## AlNbO4 (P2/c)
r²SCAN results
cell volume per atom: 10 Å3/atom